According to r2SCAN+D3(BJ), rhombohedral Y₂In₂S (R-3m) has a density of electronic states g(E) within roughly 0.2 eV on either side of the Fermi level of 0.572 states/eV per atom. According to r2SCAN+rVV10, CdCl₂ (0001) on MgAl₂Se₄ (0001) has a work of separation of 0.216 J/m2, a minimum interfacial distance of 3.81 Å and a dipole-induced potential shift at the interface of -0.0472 eV. According to r2SCAN+rVV10, triclinic C₅H₈BrIN₂OS (P-1) has a bromine 4p occupation number per atom of 5.5 and an occupied Br 4p band centre relative to the VBM of -1.12 eV. At the r2SCAN+U level, Sr6Y3Cu8FeO22 (Pmm2) shows a V/N of 12.3 Å3/atom. According to DFT-r2SCAN, monoclinic La₂Cu₂Al (C2/c) has an α_V/3 at 300 K (r2SCAN, full QHA) of 13.1 10⁻⁶/K, a r²SCAN fraction of the positive part of CTE(300 K) compensated by modes with γ_i < 0 of 1 % and a mean linear CTE (300–1000 K) mismatch with 8 × 10⁻⁶/K (r2SCAN) of 4.66 10⁻⁶/K. According to DFT-r2SCAN, hexagonal La₃Mg₃IrAu₂ (P-62m) has an imaginary part of the interband dielectric function at 0.5 eV of 80, an imaginary part of the interband dielectric function at 0.75 eV of 59, an imaginary part of the interband dielectric function at 1 eV of 24, an imaginary part of the interband dielectric function at 1.25 eV of 17, an imaginary part of the interband dielectric function at 1.5 eV of 19 and an imaginary part of the interband dielectric function at 2 eV of 15. According to DFT-HSE06, cubic BaSrFe₂O₆ (Fm-3m) has a lowest q = 0 optical phonon frequency ν_opt (minus sign if imaginary) of -192.6 cm-1. Experiment gives ZnTe (zincblende, F-43m) a density of 5.636 g/cm³. According to rev-vdW-DF2, trigonal ZnTe (P-3m1) has an a-axis length of 4.296 Å, a cell length c of 7.140 Å, a density ρ of 5.615 g cm⁻³ and an average nearest-neighbor distance of 2.668 Å.